We ran r²SCAN+rVV10 on a self-trapped hole (STH) in 2H ε-GaSe (remark: no self-trapped carrier was found) and found that its polaron binding energy is 0.00 eV. We ran DFT-r2SCAN on an excess electron self-trapped as a small polaron in ZnGeAsP [Cc] (remark: no self-trapped carrier was found) and found that its polaron binding energy is 0.00 eV. We ran r²SCAN+rVV10 on a self-trapped hole in CaAl2Te4 [P4/nbm] (remark: no self-trapped carrier was found) and found that its polaron binding energy is 0.00 eV. When a self-trapped hole (STH) in GaIn3O6 [R-3] is calculated with DFT-r2SCAN, the polaron binding energy is 0.37 eV, the energy level above the valence band maximum is 1.05 eV, the energy cost of the lattice distortion is 0.68 eV and the hopping activation energy E_a is 0.11 eV. When an excess electron self-trapped as a small polaron in SnPt2S6 [C2/m] is calculated with r²SCAN+rVV10 (remark: no self-trapped carrier was found), the polaron binding energy is 0.00 eV. When a self-trapped hole (STH) in RbBS3 [P21/c] is calculated with DFT-r2SCAN, the polaron binding energy is 0.26 eV, the energy level above the valence band maximum is 0.89 eV, the energy cost of the lattice distortion is 0.63 eV and the hopping activation energy E_a is 0.08 eV. When a self-trapped hole in Sr2VN3 [C2/c] is calculated with DFT-r2SCAN (remark: no self-trapped carrier was found), the polaron binding energy is 0.00 eV. When a self-trapped hole (STH) in SnAlSbO6 [P-31c] is calculated with DFT-r2SCAN, the polaron binding energy is 0.66 eV, the energy level above the valence band maximum is 1.69 eV, the energy cost of the lattice distortion is 1.03 eV and the hopping activation energy E_a is 0.04 eV. When an excess electron self-trapped as a small polaron in RbZn2BO3Cl2 [R32] is calculated with DFT-r2SCAN (remark: no self-trapped carrier was found), the polaron binding energy is 0.00 eV. When an excess electron self-trapped as a small polaron in Al2CaBa2As4 [C2/m] is calculated with r²SCAN+rVV10 (remark: no self-trapped carrier was found), the polaron binding energy is 0.00 eV. When a self-trapped hole (STH) in Th2Se5 [Pbcn] is calculated with DFT-r2SCAN (remark: no self-trapped carrier was found), the polaron binding energy is 0.00 eV. When a self-trapped hole (STH) in NbAlSr4O8 [P21/c] is calculated with DFT-r2SCAN, the polaron binding energy is 0.84 eV, the energy level above the valence band maximum is 1.98 eV and the energy cost of the lattice distortion is 1.14 eV. We ran DFT-r2SCAN on a self-trapped hole (STH) in RbZnH2Se2O6Cl [P2/c] and found that its polaron binding energy is 0.80 eV, its energy level above the valence band maximum is 2.42 eV, its energy cost of the lattice distortion is 1.62 eV and its hopping activation energy E_a is 0.35 eV. When a self-trapped hole (STH) in hexagonal Li3P is calculated with DFT-r2SCAN (remark: no self-trapped carrier was found), the polaron binding energy is 0.00 eV. We ran DFT-r2SCAN on a self-trapped hole (STH) in Cd2B2O5 [P-1] and found that its polaron binding energy is 0.81 eV, its energy level above the valence band maximum is 1.96 eV, its energy cost of the lattice distortion is 1.15 eV and its hopping activation energy E_a is 0.32 eV. When a self-trapped hole (STH) in WZnO4 [P2/c] is calculated with DFT-r2SCAN, the polaron binding energy is 0.41 eV, the energy level above the valence band maximum is 1.52 eV and the energy cost of the lattice distortion is 1.11 eV.